formula; space group; functional; remark; result
Li2CdSiSeSTe2; Cm; r²SCAN+D3(BJ); doubtful; "average high-frequency dielectric constant 5.786; directionally averaged long-wavelength refractive index 2.405"
Li4BeCl6; #9; r2SCAN; -; "hull distance 12 meV atom⁻¹; E_coh 3.58 eV per atom; crystallographic density D_x 1.86 g/cm³"